Calculated properties

r²SCAN run on Ag2Al3 (#1) finished: resistivity times mean free path along worst axis = 11.5 ×10⁻¹⁶ Ω m²